r2SCAN meta-GGA predicts that ordered GaAs₀.₈₇₅P₀.₁₂₅ (F4̄3m) has a band gap pressure coefficient of 106 meV/GPa, a computed volumetric deformation potential of the energy gap of -7.90 eV and a K of 74.2 GPa.